Simulation summary

* rubidium potassium tin fluoride (Rb2KSnF8) (space group No. 10): HSE06 sizes of the largest moments within atomic spheres (F) 0.48 μB